Within LDA, Li2TaBiO6 [R3] is found to have a unit-cell volume (hexagonal axes, Z = 3) of 324.7 Å³.